DFT results

Calculations on glassy C-H-Si (26 at.% H and 20 at.% Si, balance C, 1.998 g/cm3) with r2SCAN+rVV10 (remark: a learned potential made the glass; this method failed its lab check; its conductivities tend to be low) yield an AF thermal conductivity at 600 K of 0.923 W m⁻¹ K⁻¹. Calculations on substitutional antimony on the silver site (Sb_Ag) in silver aluminum oxide (AgAlO2) in P63/mmc, #194 (substitution level 1/8) with HSE06 hybrid DFT (remark: doubtful: it includes the strain energy of another functional's geometry) yield an energy of substitution of 0.3 eV.